crystal & space group & case & theory & remark & result \\
\hline
SrTiN$_{2}$O$_{8}$ & C2/c & -3.6% (100) biaxial strain & r2SCAN & doubtful & directional harmonic mean hole mass ⟨1/m$_{h}$*⟩⁻¹ 1.541 m0 \\
YInSe$_{3}$ & P2$_{1}$/m & - & SevenNet-0 (machine-learned potential) & - & modulus of rigidity (Hill average) 7.80 GPa; Hill Young's modulus E$_{H}$ 20.44 GPa; Poisson's ratio from the Hill-averaged bulk and shear moduli 0.310; longitudinal sound velocity v$_{l}$ (polycrystalline) 2.496 km/s; transverse sound velocity v$_{t}$ of the polycrystalline aggregate 1.310 km/s; elastic Debye temperature θ$_{D}$ 137.1 K \\
Ba$_{5}$Cr$_{5}$O$_{14}$ & P$\bar{3}$m1 & $\mathrm{W_{Cr}}$ (site 3 of 3), site fraction 1/5 & PBEsol+DMFT & not the ground state & long-time d-shell moment in the paramagnet (maximum over sites) 2.882 Bohr magnetons; largest instantaneous d-shell magnetic moment 3.034 Bohr magnetons \\
Pb$_{2}$Ti$_{3}$O$_{8}$ & C2/m & +1.5% (010) biaxial strain & PBEsol & without LO-TO splitting & maximum zone-center phonon frequency (no LO-TO splitting) 657 cm-1 \\
ScPdGa (100) & Pnma & top layer Ga, then Pd & r2SCAN & - & E$_{vac}$ − E$_{F}$ 4.52 eV \\
LaNi$_{6}$Ga$_{4}$ & P$\bar{6}$m2 & - & r2SCAN & - & minimum nickel–gallium bond distance d$_{min}$ 2.38 Å; minimum lanthanum–gallium bond distance d$_{min}$ 3.06 Å \\
thallium(I) tetrafluoroborate (TlBF$_{4}$) & Pnma & holes & HSE06 + SOC & The holes are so heavy that they may hop rather than move in bands, which the calculation assumes & thermoelectric power (TEP) at 900 K with doping of 1e+18 per cubic centimetre 878 μV K⁻¹; thermoelectric power (TEP) at 900 K with doping of 1e+19 per cubic centimetre 679 μV K⁻¹; thermoelectric power (TEP) at 900 K with doping of 1e+20 per cubic centimetre 481 μV K⁻¹; thermoelectric power (TEP) at 900 K with doping of 1e+21 per cubic centimetre 284 μV K⁻¹ \\
monoclinic lanthanum disulfide & - & 600 K & r2SCAN & - & frequency below which phonons contribute 50% of κ$_{L}$ 54 cm-1; frequency below which phonons contribute 90% of κ$_{L}$ 135 cm-1 \\
L12 TiPt3 & Pm-3m & -2% uniaxial strain along [110] & r2SCAN & - & density ρ 17.54 g/cm3; average nearest-neighbor distance 2.720 Å; minimum first-shell coordination distance d$_{min}$ of Pt 2.720 Å; maximum first-shell Pt–neighbour separation r$_{max}$ 2.781 Å; ⟨ε$_{⊥}$⟩ 0.586 % \\
Ta$_{5}$Ru$_{6}$Ga & Immm & - & r2SCAN & - & D(E$_{F}$) with spin-orbit interaction 0.76 per eV per atom \\
AuAlO2 & Pna21 & - & r2SCAN+rVV10 & - & net magnetic moment μ 0.00 Bohr magnetons per atom \\
MoPdPt & Cmmm & 1:1 superlattice & SevenNet-l3i5 (machine-learned potential) & - & mean atomic volume 15.4 Å^3/atom \\
Na6AgCl8 & Fm-3m & - & r2SCAN & - & ⟨V$_{Bader}$⟩(Na) 9.1 Å³; ⟨V$_{Bader}$⟩(Ag) 16.7 Å³; ⟨V$_{Bader}$⟩(Cl) 34.0 Å³ \\
BeSnAsP (110) & I2$_{1}$2$_{1}$2$_{1}$ & top layer P, then BeSn, from the bulk band edges & HSE06 & - & surface IP 5.35 eV \\
ordered Sr$_{0.5}$Ca$_{0.5}$CuSi & P$\bar{3}$m1 & - & r2SCAN & - & CIELAB lightness L* 85; CIELAB red-green coordinate a* -4; b* 4; CIELAB chroma C* 6 \\
CrMn$_{2}$B$_{4}$ & Immm & - & r2SCAN & - & ρλ along the worst axis 15.7 ×10⁻¹⁶ Ω m²; spin polarization of the current -3 % \\
ordered Sc$_{3.5}$Ga$_{1.5}$N & Cmmm & - & r2SCAN & - & CIELAB lightness L* 76; CIELAB red-green coordinate a* 2; b* 1; CIELAB chroma C* 2 \\
Hf$_{4}$AgIn$_{5}$ & P4/mmm & - & r2SCAN & - & heat of formation -0.21 eV per atom \\
Rb2TlPt3Ir3B7N7Te12 & P3 & - & a fit to the RPA's screening (on r2SCAN's bands) & - & inverse screening radius 1.17 Å⁻¹ \\
Be2CdZnTe4 & I-4 & - & PBEsol & - & elastic Debye temperature θ$_{D}$ 245.8 K \\
Ca$_{2}$PdAu & Fm$\bar{3}$m & -0.5% (110) biaxial strain & HSE06 & without LO-TO splitting & maximum zone-center phonon frequency (no LO-TO splitting) 211 cm-1 \\
Na2AgSnCl6 & R3 & - & r2SCAN+rVV10 & - & 400–700 nm absorption cross section per volume of a sphere in water in the small-particle limit 4.2 μm²/μm³; 700–1350 nm absorption cross section per volume of a sphere in water in the small-particle limit 2.1 μm²/μm³ \\
Pr2Cu2Cd & C2/m & - & r2SCAN & - & mean atomic volume 23.4 Å^3/atom \\
LaCuTeS & P21/c & - & r2SCAN + SOC & The undoped crystal's own electrons and holes change the coefficient by 10 μV/K or more up to 10¹⁸ per cm³ at 600 K and up to 10¹⁹ at 900 K, and the second set's often at heavier doping and lower temperature too. Those values hang on the gap, and on giving electrons and holes the same relaxation time. r2SCAN usually makes a gap too narrow. HSE06 gives these bands a gap of 0.87 eV & 300 K conductivity-to-relaxation-time ratio (undoped) 3.6e-05 ×10¹⁸ per Ω m s; 600 K conductivity-to-relaxation-time ratio (undoped) 0.018 ×10¹⁸ per Ω m s; 900 K conductivity-to-relaxation-time ratio (undoped) 0.19 ×10¹⁸ per Ω m s \\
BaMnAsF & P4/nmm & - & r2SCAN & - & electric field gradient V$_{zz}$ at F 0.83 ×10²¹ V/m²; η of the EFG at F 0.00 \\
SrCu & P6$_{3}$/mmc & - & r2SCAN+rVV10 & - & reflectivity at 450 nm 44 %; reflectivity at 550 nm 65 %; reflectivity at 633 nm 69 %; reflectivity at 650 nm 70 % \\
Y3Ir2AuIn3 & P-62m & - & r2SCAN & - & mean atomic volume 21.7 Å^3/atom \\
Cu$_{10}$InSn & C2/m & - & BEEF-vdW & - & mean atomic volume 14.0 Å^3/atom \\
BaSrTaN$_{3}$ & C2/c & - & r2SCAN & - & effective mass of electrons 0.64 m0 \\
P42/mbc PdSe(100) on F-43m AlP(111)A & - & - & r2SCAN+rVV10 with HSE06 band edges & - & valence band offset E$_{v}$(PdSe) − E$_{v}$(AlP) 0.650 eV; conduction band offset E$_{c}$(PdSe) − E$_{c}$(AlP) -0.707 eV \\
Rb$_{4}$PaNp$_{3}$O$_{12}$ & C2/m & - & HSE06 & - & calculated band gap 3.05 eV \\
Y2Pt6CuB & R-3m & - & r2SCAN & - & n(B 2p) per atom summed over filled states 2.6; centroid of the occupied B 2p PDOS (E$_{F}$ = 0) -5.25 eV \\